r²SCAN+rVV10 gives Na(100) (Im-3m)/Y2BiO2(001) (I4/mmm) an ideal work of separation (W_sep) of 1.40 J m⁻², a minimum distance across the interface d_min of 3.06 Å and a work function difference (Na minus Y2BiO2) of -2.29 eV.
DFT-HSE06 predicts that Al2CTe (I-42d) has a calculated band-gap energy of 1.41 eV.
r²SCAN, of the electrons alone, at long wavelengths gives 12H AlON polytypoid (Al6O3N4) (P6_3/mmc) a birefringence of 0.038 and a refractive index n of 1.944.
r²SCAN+rVV10 gives Ga4SnSb2S (I-42m) a volume per atom of 26.6 Å³ per atom.
DFT-r2SCAN predicts that Dy4Ni2InGe4 (C2/m) has a DOS at EF of 0.29 per eV per atom.
DFT-r2SCAN gives CeZnGa (P6_3/mmc) an unsigned quadrupole coupling constant (QCC) of Ga of 10.6 MHz and a maximum gallium nuclear quadrupole resonance (NQR) frequency of 5.32 MHz.
DFT-r2SCAN gives PdAu2In2 (R-3m) a ħω_p (intraband, unscreened) of 8.03 eV, a smallest principal Drude plasma energy ħω_p of 7.12 eV, a lowest plasmon energy of 11.20 eV, a plasmonic quality factor −ε1/ε2 at 633 nm of 0.43, a solar absorptance of an opaque sample of 29 % and a daylight transmittance of a 10 nm film of 26 %.
r²SCAN+U predicts that NiTiF6 (R-3) has a single-crystal elastic constant C11 of 59.0 GPa, a single-crystal elastic constant C12 of -21.9 GPa, a single-crystal elastic constant C13 of 21.9 GPa, a single-crystal elastic constant C33 of 94.1 GPa, a single-crystal elastic constant C44 of 50.9 GPa and a single-crystal elastic constant C14 of -23.6 GPa.
DFT-r2SCAN predicts that Ni8Zn2Sn (C2/m) has a mean Bader effective charge QB of Ni of -0.13 e, a mean Bader effective charge QB of Zn of 0.27 e and a mean Bader effective charge QB of Sn of 0.54 e.
DFT-HSE06 gives a configurationally random alloy of GaxMo1−xN (x = 0.938) (P6_3mc) a calculated band-gap energy of 1.24 eV.
r²SCAN+U predicts that La4MgMo2O12 (R-3) has a calculated band-gap energy of 1.47 eV.
DFT-r2SCAN gives Ta6ReTc (I4/mmm) a volume-normalized absorption cross section of a small nanosphere in water (400–700 nm) of 12 μm²/μm³ and a volume-normalized absorption cross section of a small nanosphere in water (700–1350 nm) of 5.3 μm²/μm³.